Simulation summary

1. ZnAlSbTe (space group R3m), at 300 K: r2SCAN+rVV10 single-grain lattice thermal conductivity κ$_{l}$ (a axis, 100 nm grain) 7.9 W/mK, b-axis κ$_{ph}$ within one 100 nm crystallite 7.9 W/mK, c-axis lattice thermal conductivity of a single 100 nm grain 5.8 W/mK
2. HfO$_{12}$Sr$_{4}$Zr$_{3}$ (space group P$\bar{1}$, No. 2), at a temperature of 600 K: r²SCAN single-grain lattice thermal conductivity κ$_{l}$ (a axis, 100 nm grain) 1.9 W/mK, b-axis κ$_{ph}$ within one 100 nm crystallite 1.9 W/mK, c-axis lattice thermal conductivity of a single 100 nm grain 1.9 W/mK